Simulation summary

Mg2AuZn (No. 11); r2SCAN meta-GGA; density of states at the Fermi level 0.29 per eV per atom
AuIn2Te (No. 31); r²SCAN+rVV10; density of states at the Fermi level 0.18 per eV per atom